Simulation summary

At the r²SCAN level, NaPrTiO4 (P4/nmm, tetragonal) shows a cell volume of 182.0 Å³ and a number of atoms in the cell of 14.

According to r²SCAN, PbSnSSe (Pmm2, orthorhombic) has a cell volume of 110.3 Å³, a number of formula units Z of 1 and a volume per atom of 27.57 Å³.

At the PBE level, Ca2CdCuS4 (P4/mmm) shows a cell volume of 167.8 Å³, a number of formula units Z of 1 and a volume per atom of 20.97 Å³.

According to PET-MAD-S 1.6 (machine-learned potential), Ga3Al2As2Sb3 (Imm2, orthorhombic) has a cell volume of 530.4 Å³ and a number of formula units Z of 2.

According to r²SCAN, TaVC2 (R-3m, rhombohedral) has a cell volume (hexagonal axes) of 120.9 Å³ and a number of formula units Z of 3.

According to PET-OMAD-S (machine-learned potential), MgSbS2Br (C2/m) has a cell volume (Z = 4) of 453.6 Å³.

At the rSCAN level, fcc Ni shows a cell volume (4 atoms) of 41.98 Å³.

According to PET-OMat-S (machine-learned potential), CrTa2CN2 (I4/mmm, tetragonal) has a cell volume (12 atoms) of 126.3 Å³.

At the vdW-DF3-opt2 level, PH3 (Ama2, orthorhombic) shows a cell volume of 216.3 Å³ and a number of atoms in the cell of 16.

At the PBE level, Ga2Al4AsPSb4 (P3m1, trigonal) shows a cell volume (12 atoms) of 328.1 Å³.

At the PBE level, MoIr (P-6m2) shows a cell volume (2 atoms) of 30.01 Å³ and a volume per atom of 15.01 Å³.

At the PBE level, KAlS2 (I-42d, tetragonal) shows a cell volume (Z = 4) of 413.9 Å³ and a volume per atom of 25.87 Å³.

At the HSE06 level, BaSrCa2Ge2 (Pmn21, orthorhombic) shows a cell volume of 388.0 Å³, a number of formula units Z of 2 and a volume per atom of 32.33 Å³.

According to r2SCAN+rVV10, BeBrF (C2221) has a cell volume of 207.1 Å³ and a number of formula units Z of 4.

At the r2SCAN+D3(BJ) level, Cu11Al (P-62m, hexagonal) shows a cell volume (12 atoms) of 136.6 Å³ and a volume per atom of 11.38 Å³.

At the r2SCAN+rVV10 level, Sc3SiB5 (P-3m1) shows a cell volume (18 atoms) of 202.9 Å³.

At the LDA level, Hf4InGaO2 (P-6m2, hexagonal) shows a cell volume of 121.3 Å³ and a number of formula units Z of 1.

According to r2SCAN+rVV10, B2 RhGa (Pm-3m) has a cell volume (Z = 1) of 26.82 Å³.

According to PBEsol, CdSb2 (P-3m1, trigonal) has a cell volume (Z = 1) of 81.23 Å³ and a volume per atom of 27.08 Å³.

At the PBE+D3 level, LaZn2 (Imma, orthorhombic) shows a cell volume of 259.3 Å³ and a number of formula units Z of 4.

According to PBE, SmFe2BSi (Cmcm) has a cell volume of 284.0 Å³ and a number of atoms in the cell of 20.

According to PBEsol, Al2MoO6 (P42/mnm, tetragonal) has a cell volume of 173.1 Å³ and a number of atoms in the cell of 18.

At the BKS (force field) level, alpha-quartz SiO2 (P3221) shows a cell volume of 114.5 Å³ and a number of atoms in the cell of 9.

According to r2SCAN+rVV10, RhPdBi (P4/nmm, tetragonal) has a cell volume (Z = 2) of 111.8 Å³.

According to PBE, TaVS5 (Pm, monoclinic) has a cell volume (7 atoms) of 189.2 Å³.

At the PBE level, chalcopyrite AgGaSe2 (I-42d) shows a cell volume of 411.9 Å³ and a number of formula units Z of 4.

At the r²SCAN level, Hf3N4 (I-43m) shows a cell volume of 746.5 Å³ and a number of formula units Z of 8.

At the r²SCAN level, Ba2La3NpN6 (C2/m, monoclinic) shows a cell volume of 457.2 Å³, a number of formula units Z of 2 and a volume per atom of 19.05 Å³.

At the r²SCAN level, Nb3Ag (C2/m, monoclinic) shows a cell volume of 570.2 Å³, a number of formula units Z of 8 and a volume per atom of 17.82 Å³.

According to r2SCAN+SOC, Ba3Mg2As4 (C2/m) has a cell volume of 535.4 Å³ and a number of formula units Z of 2.

According to PET-OMat-S (machine-learned potential), CoPt3GeSi3 (Pm, monoclinic) has a cell volume of 118.0 Å³, a number of atoms in the cell of 8 and a volume per atom of 14.75 Å³.

At the rev-vdW-DF2 level, Li3NiCoMnO6 (C2) shows a cell volume (Z = 2) of 201.4 Å³ and a volume per atom of 8.390 Å³.